Hf₂TiTaN (space group No. 123)
functional: DFT (r2SCAN)
E_above_hull: 99 meV per atom
cohesion energy: 6.80 eV atom⁻¹
total DOS at the Fermi energy: 0.56 per eV per atom
bare Sommerfeld coefficient: 6.60 mJ/(mol K²)
ρ: 12.11 g/cm^3
formation energy with SOC: -0.770 eV atom⁻¹

CrV4S8 (space group P63/mmc)
functional: DFT (r2SCAN)
isochoric molar heat capacity at 50 K: 27 J/(mol K)
isochoric molar heat capacity at 100 K: 109 J/(mol K)
isochoric molar heat capacity at 200 K: 229 J/(mol K)
isochoric molar heat capacity at 298 K: 276 J/(mol K)
isochoric molar heat capacity at 600 K: 311 J/(mol K)
isochoric molar heat capacity at 1000 K: 320 J/(mol K)

YMgCu2Si2 (space group P-3m1)
functional: DFT (r2SCAN)
E_above_hull: 48 meV per atom
cohesion energy: 4.31 eV atom⁻¹
total DOS at the Fermi energy: 0.35 per eV per atom
bare Sommerfeld coefficient: 4.98 mJ/(mol K²)
ρ: 4.99 g/cm^3

BaAs (space group P-62m)
functional: r2SCAN+rVV10
vibrational entropy at 50 K: 15.4 J/(mol K)
vibrational entropy at 100 K: 39.0 J/(mol K)
vibrational entropy at 200 K: 70.0 J/(mol K)
vibrational entropy at 298 K: 89.0 J/(mol K)
vibrational entropy at 600 K: 123.4 J/(mol K)
vibrational entropy at 1000 K: 148.8 J/(mol K)

RhPd₃Zn₄ (space group No. 47)
functional: DFT (r2SCAN)
E_above_hull: 0.0 meV per atom
cohesion energy: 3.54 eV atom⁻¹
total DOS at the Fermi energy: 0.17 per eV per atom
bare Sommerfeld coefficient: 3.20 mJ/(mol K²)
ρ: 10.35 g/cm^3

Sc₆TiRh₅ (space group No. 65)
functional: DFT (r2SCAN)
E_above_hull: 66 meV per atom
cohesion energy: 5.51 eV atom⁻¹
total DOS at the Fermi energy: 0.37 per eV per atom
bare Sommerfeld coefficient: 10.6 mJ/(mol K²)
ρ: 6.73 g/cm^3

HgNO₂ (space group No. 14)
functional: r2SCAN+rVV10
vibrational entropy at 50 K: 0.81 k_B per atom
vibrational entropy at 100 K: 1.71 k_B per atom
vibrational entropy at 200 K: 2.97 k_B per atom
vibrational entropy at 298 K: 3.81 k_B per atom
vibrational entropy at 600 K: 5.51 k_B per atom
vibrational entropy at 1000 K: 6.92 k_B per atom

ZrMo2N3 (space group P4/mmm)
functional: PBEsol+DMFT
γ: 11.976 mJ/(mol K²)

Zr3O (space group P6322)
functional: DFT (r2SCAN)
isochoric molar heat capacity at 50 K: 19.2 J/(mol K)
isochoric molar heat capacity at 100 K: 50.8 J/(mol K)
isochoric molar heat capacity at 200 K: 78.8 J/(mol K)
isochoric molar heat capacity at 298 K: 88.8 J/(mol K)
isochoric molar heat capacity at 600 K: 96.8 J/(mol K)
isochoric molar heat capacity at 1000 K: 98.8 J/(mol K)

Nb6MnRu (space group I4/mmm)
functional: DFT (r2SCAN)
E_above_hull: 55 meV per atom
cohesion energy: 6.10 eV atom⁻¹
total DOS at the Fermi energy: 0.65 per eV per atom
bare Sommerfeld coefficient: 12.24 mJ/(mol K²)
ρ: 8.81 g/cm^3

CaZrPt (space group No. 129)
functional: DFT (r2SCAN)
E_above_hull: 17 meV per atom
cohesion energy: 5.30 eV atom⁻¹
total DOS at the Fermi energy: 0.74 per eV per atom
bare Sommerfeld coefficient: 5.19 mJ/(mol K²)
ρ: 7.05 g/cm^3
formation energy with SOC: -0.817 eV atom⁻¹

Zn₂P₂S₆ (space group No. 148)
functional: r2SCAN+rVV10
vibrational entropy at 50 K: 29 J/(mol K)
vibrational entropy at 100 K: 88 J/(mol K)
vibrational entropy at 200 K: 195 J/(mol K)
vibrational entropy at 298 K: 275 J/(mol K)
vibrational entropy at 600 K: 435 J/(mol K)
vibrational entropy at 1000 K: 559 J/(mol K)